With r²SCAN+rVV10, we obtain for F-43m GaP(110) on F-43m InAs(110) a work of separation of 0.75 J/m², a shortest distance across of 2.33 Å and an interface dipole of 0.27 eV. Calculations on Ta (111) grown on BiTi8O7 (010) with r²SCAN+rVV10 yield a work of separation of 2.71 J/m², a shortest distance across of 2.15 Å and a contact potential of 0.63 eV. Calculations on Cd3HgS3Se (R3m) with PET-OMat-S (machine-learned potential) yield a lowest optical phonon at the zone centre (negative if imaginary) of 33.80 cm⁻¹, a mean lattice thermal conductivity at 300 K of 2.749 W/(m K), a lattice thermal conductivity across the c axis at 300 K of 2.702 W/(m K), a lattice thermal conductivity along the c axis at 300 K of 2.842 W/(m K) and a mean lattice thermal conductivity at 300 K with a single isotope of each element of 2.778 W/(m K). With r2SCAN meta-GGA, we obtain for Ca3Au2Zn2P4 (P-3m1) a nearest neighbours (Au–P) of 2.41 Å, a nearest neighbours (Zn–P) of 2.48 Å, a nearest neighbours (Ca–P) of 2.98 Å and a nearest neighbours (Ca–Au) of 3.14 Å. Calculations on Ni4PdPt5 (Pmmm) with r2SCAN meta-GGA yield a site moments (Pd) of 0.25 μB. With r2SCAN meta-GGA, we obtain for YSi (Pnma) an elastic constant (C44) of 65.2 GPa, an elastic constant (C55) of 66.4 GPa and an elastic constant (C66) of 96.1 GPa. Calculations on MoRu5Ga4 (P4/mmm) with r2SCAN meta-GGA yield a wavelength (dip in reflectance) of 450 nm and a reflectance (dip in reflectance) of 48 %. With r2SCAN meta-GGA, we obtain for B19 TiPt (+1% equibiaxial strain in (100)) a longest distance from Pt to its first shell of neighbours of 2.932 Å and a strain normal to the (100) plane of -0.861 %. Calculations on Ti2Nb2GaC3 (P63/mmc) with r2SCAN meta-GGA yield a mean Bader charge (Ti) of 1.51 e, a mean Bader charge (Nb) of 1.82 e, a mean Bader charge (Ga) of -0.95 e and a mean Bader charge (C) of -1.91 e. With r2SCAN meta-GGA, we obtain for C14H18Br2At2N2 (P-1) (+1.5% [100] uniaxial strain) a theoretical smallest direct gap of 2.683 eV. Calculations on Sr2ScAlO5 (Ima2) with r2SCAN meta-GGA yield a bulk modulus of 121 GPa. With r2SCAN meta-GGA, we obtain for LaAu5In (P4/nmm) an electrons per atom (filled shells, La 5d) of 2.2, a band centre from the Fermi level (filled shells, La 5d) of -3.04 eV, an electrons per atom (filled shells, La 4f) of 0.2, a band centre from the Fermi level (filled shells, La 4f) of -2.57 eV, an electrons per atom (filled shells, Au 5d) of 9.7 and a band centre from the Fermi level (filled shells, Au 5d) of -4.66 eV. Calculations on chalcopyrite CuGaS2 (-0.75% equibiaxial strain in (001)) with HSE06 hybrid DFT yield a theoretical smallest direct gap of 2.175 eV, an energy relative to the unstrained cell of 0.645 meV/atom and a mean in-plane stress, positive in tension of -0.739 GPa. In the lab, unstrained CuGaS2 (chalcopyrite, I-42d) shows a band gap of 2.38 eV (298 K). With r2SCAN meta-GGA, we obtain for a (1 0 0)-oriented fluorite-type AuAl2 surface a surface energy of 1.58 J/m2. With r²SCAN+rVV10, we obtain for MgTi2O5 (001) grown on Al2Ge2O7 (100) a work of separation of 1.21 J/m², a shortest distance across of 1.75 Å and an interface dipole of -1.61 eV. With PBEsol+SOC, we obtain for Y2Ni2Sn (Immm) a superconducting temperature at other mu star (0.10) of 0.41 K and a superconducting temperature at other mu star (0.16) of 0.00 K.